* Y3ScFe8 [#160]: r2SCAN principal EFG component V_zz at the Sc site -0.13 ×10²¹ V/m², EFG asymmetry (Sc) 0.00, magnitude of e²qQ/h at the Sc site 0.697 MHz, maximum scandium nuclear quadrupole resonance (NQR) frequency 0.149 MHz